Simulation summary

BEEF-vdW run on niobium subcarbide (Nb2C) (space group Pnma) finished: unit cell volume = 169.7 Å³, number of atoms in the cell = 12